Calculated properties

Q: What does r²SCAN+rVV10 give for ordered Hg0.25Cd0.75Te (space group P-4m2)?
A: The average Bader charge of Hg is 0.18 e, the average Bader charge of Cd is 0.60 e and the average Bader charge of Te is -0.50 e.

Task: estimate the DFT-r2SCAN result for Ba2Ni4Ga3Sn (space group P-4m2).
Answer: average Bader charge of Ba 1.20 e, average Bader charge of Ni -0.52 e, average Bader charge of Ga -0.11 e and average Bader charge of Sn -0.01 e

Task: estimate the DFT-r2SCAN result for Hf2Ni2SnGe (space group Pm).
Answer: average Bader charge of Hf 1.64 e, average Bader charge of Ni -1.10 e, average Bader charge of Sn -0.39 e and average Bader charge of Ge -0.67 e

Q: What does r²SCAN+rVV10 give for Ba2IrSbN (space group P4/mmm)?
A: The average Bader charge of Ba is 1.32 e, the average Bader charge of Ir is -0.12 e, the average Bader charge of Sb is -1.28 e and the average Bader charge of N is -1.24 e.

Q: What does DFT-r2SCAN give for Sc3Mg3In2 (space group Pm)?
A: The average Bader charge of Sc is 1.13 e, the average Bader charge of Mg is 0.73 e and the average Bader charge of In is -2.80 e.

Q: What does r²SCAN+rVV10 give for MnTaS4 (space group Pmn21)?
A: The average Bader charge of Mn is 1.32 e, the average Bader charge of Ta is 1.99 e and the average Bader charge of S is -0.83 e.

Task: estimate the DFT-r2SCAN result for Ba3Sn4Ge2 (space group C2/m).
Answer: average Bader charge of Ba 1.23 e, average Bader charge of Sn -0.53 e and average Bader charge of Ge -0.79 e

Q: What does r²SCAN+U give for Pb2CoNpO8 (space group Cmmm)?
A: The average Bader charge of Pb is 2.18 e, the average Bader charge of Co is 1.48 e, the average Bader charge of Np is 2.87 e and the average Bader charge of O is -1.09 e.

Q: What does r²SCAN+rVV10 give for Rb3K4NaBr8 (space group R-3m)?
A: The average Bader charge of Rb is 0.83 e, the average Bader charge of K is 0.84 e, the average Bader charge of Na is 0.90 e and the average Bader charge of Br is -0.84 e.

Q: What does DFT-r2SCAN give for Y3SnN (space group Pm-3m)?
A: The average Bader charge of Y is 1.49 e, the average Bader charge of Sn is -2.37 e and the average Bader charge of N is -2.10 e.

Q: What does DFT-r2SCAN give for RaAl2O(BO3)2 (space group R32)?
A: The average Bader charge of Ra is 1.71 e, the average Bader charge of Al is 2.59 e, the average Bader charge of B is 2.43 e and the average Bader charge of O is -1.68 e.

Q: What does DFT-r2SCAN give for BaAg2GaF8 (space group P-1)?
A: The average Bader charge of Ag is 1.05 e, the average Bader charge of Ba is 1.74 e, the average Bader charge of Ga is 2.19 e and the average Bader charge of F is -0.75 e.

Q: What does r²SCAN+rVV10 give for C12H14N2O3S3 (space group P-1)?
A: The average Bader charge of C is 0.19 e, the average Bader charge of H is 0.05 e, the average Bader charge of O is -1.32 e, the average Bader charge of N is -1.30 e and the average Bader charge of S is 1.19 e.

Task: estimate the r²SCAN+rVV10 result for AgAl5Po8 (space group C2).
Answer: average Bader charge of Ag 0.02 e, average Bader charge of Al 1.72 e and average Bader charge of Po -1.08 e

Q: What does DFT-r2SCAN give for CaNiSn (space group Pnma)?
A: The average Bader charge of Ca is 1.35 e, the average Bader charge of Ni is -0.77 e and the average Bader charge of Sn is -0.58 e.

Task: estimate the r²SCAN+rVV10 result for Sr2H2IBr (space group P4mm).
Answer: average Bader charge of Sr 1.53 e, average Bader charge of H -0.74 e, average Bader charge of I -0.77 e and average Bader charge of Br -0.81 e

Q: What does DFT-r2SCAN give for Ba8RhPdPt2 (space group Cmmm)?
A: The average Bader charge of Ba is 0.92 e, the average Bader charge of Rh is -1.95 e, the average Bader charge of Pd is -1.69 e and the average Bader charge of Pt is -1.84 e.

Q: What does DFT-r2SCAN give for CsTiO(AsO4) (space group Pna21)?
A: The average Bader charge of Cs is 0.90 e, the average Bader charge of Ti is 2.38 e, the average Bader charge of As is 2.84 e and the average Bader charge of O is -1.22 e.

Q: What does DFT-r2SCAN give for CoSnAs (space group P21/c)?
A: The average Bader charge of Co is -0.21 e, the average Bader charge of Sn is 0.51 e and the average Bader charge of As is -0.29 e.

Q: What does DFT-r2SCAN give for Ba7Ag(BO3)6 (space group P-1)?
A: The average Bader charge of Ag is 1.22 e, the average Bader charge of Ba is 1.64 e, the average Bader charge of B is 2.39 e and the average Bader charge of O is -1.50 e.

Q: What does r²SCAN+rVV10 give for zirconium trisulfide (space group P21/m)?
A: The average Bader charge of Zr is 2.12 e and the average Bader charge of S is -0.71 e.

Q: What does DFT-r2SCAN give for MoRh2Pt (space group Ama2)?
A: The average Bader charge of Mo is 1.12 e, the average Bader charge of Rh is -0.25 e and the average Bader charge of Pt is -0.61 e.

Q: What does r²SCAN+rVV10 give for Ba2HfZrS6 (space group Fm-3m)?
A: The average Bader charge of Ba is 1.58 e, the average Bader charge of Hf is 2.26 e, the average Bader charge of Zr is 2.21 e and the average Bader charge of S is -1.27 e.

Q: What does r²SCAN+U give for Na2PbUF8 (space group Pmmm)?
A: The average Bader charge of Na is 0.92 e, the average Bader charge of Pb is 1.62 e, the average Bader charge of U is 2.88 e and the average Bader charge of F is -0.79 e.

Task: estimate the r²SCAN+rVV10 result for FeSe2F2 (space group Cmmm).
Answer: average Bader charge of Fe 1.61 e, average Bader charge of Se -0.05 e and average Bader charge of F -0.76 e

Q: What does r²SCAN+rVV10 give for HfTiS4 (space group P2/m)?
A: The average Bader charge of Hf is 2.21 e, the average Bader charge of Ti is 1.88 e and the average Bader charge of S is -1.02 e.